First-principles data

PdGeSe [P2<sub>1</sub>3, No. 198] by r²SCAN -> unit-cell volume (12 atoms) 224.8 Å³
LaPtP [P-6m2] by mBEEF -> unit-cell volume (3 atoms) 62.45 Å³, volume per atom 20.82 Å³